Calculated properties

- AlBP₂ (space group P4̄m2, tetragonal): PBEsol on HSE06 bands+SOC (remark: doubtful) electron mobility at 300 K (along c) 307.1 cm²/(V s), hole mobility at 300 K (along c) 387.1 cm²/(V s)